DFT results

crystal; space group; theory; result
Tl2Ag2ThTe4; C2/m, #12; r2SCAN+rVV10; "min ω_opt(Γ) 28 1/cm; highest vibrational frequency 154 1/cm"
kesterite Cu2ZnGeS4; I-4, #82; r2SCAN+rVV10; "min ω_opt(Γ) 80 1/cm; maximum zone-center phonon frequency with LO-TO splitting 393 1/cm"
LiVO3; C2/m, #12; r2SCAN+rVV10; "min ω_opt(Γ) 115 1/cm; maximum zone-center phonon frequency with LO-TO splitting 1019 1/cm"
BiRhSe; P213; r2SCAN+rVV10; "min ω_opt(Γ) 80 1/cm; highest vibrational frequency 233 1/cm"